DFT results

r2SCAN run on orthorhombic Ca3IrN3 in No. 63, temp. 300 K finished: cubic force at classical thermal amplitudes (% of harmonic) = 18, percentage contribution of four-phonon processes to the scattering of heat-carrying phonons = 5, off-diagonal contribution to lattice thermal conductivity in percent = 4
PBEsol run on monoclinic lanthanum diarsenide in No. 14, (110) surface finished: surface energy σ = 0.79 J/m^2
r2SCAN+rVV10 run on rhombohedral In5Cl9 in No. 167 finished: pressure derivative of the band gap = -134 meV/GPa, calculated dE_g/d ln V = 2.67 eV, calculated logarithmic volume derivative of the minimum direct bandgap = 2.54 eV, bulk modulus (K) = 20.0 GPa
r2SCAN run on tetragonal NbRh2Pd in No. 123 finished: bulk resistivity times mean free path along the axis where the product is largest = 10.6 ×10⁻¹⁶ Ω m²
r2SCAN run on orthorhombic La3Pd4Pb4 in No. 71 finished: heat of formation = -0.70 eV per atom
r2SCAN run on orthorhombic K2Li2TiSe4 in No. 21 finished: V/N = 27.2 A^3/atom
r2SCAN run on tetragonal YFe4Sb2 in No. 136 finished: V/N = 17.7 A^3/atom
r2SCAN shifted to the HSE06 gap+SOC run on tetragonal Ca4Bi2S in No. 139 finished: calculated absorption threshold measured from the band-gap energy = 0.16 eV, energy at which direct absorption first reaches 10 per micrometre = 1.44 eV, direct optical absorption coefficient α at λ = 589 nm = 24 per μm, photovoltaic efficiency limit of a 0.5 μm film from direct optical transitions = 20.3 %
r2SCAN run on Ca3Ga2Ge3O12 in Ia-3d (remark: without LO-TO splitting) finished: maximum zone-center phonon frequency (no LO-TO splitting) = 828 1/cm
PBEsol run on tetragonal Ta4Pt5Zn in No. 123, (101) surface, d_slab = 11.1 Å finished: vacuum work function = 4.52 eV
r2SCAN+U run on SrPb2CrF8 in P-1 finished: spontaneous magnetization = 0.24 T
PBEsol run on Al3BP3As in Pmm2 (remark: doubtful) finished: directional harmonic mean hole mass ⟨1/mh*⟩⁻¹ = 0.454 m₀